Calculations on hexagonal YbGaGe (space group P6₃/mmc) with DFT (r2SCAN) yield a ratio of absorption cross-section to particle volume for a small sphere suspended in water at wavelengths of 400 to 700 nm of 12 μm²/μm³ and a ratio of absorption cross-section to particle volume for a small sphere suspended in water at wavelengths of 700 to 1350 nm of 4.6 μm²/μm³.
Calculations on a gallium substitutional on beryllium (Ga_Be) in tetragonal Sr₃BeN₂O (space group P4/mmm) (site fraction 1/4) with MACE-MPA-0 (machine-learned potential) yield an energy of substitution of 1.44 eV.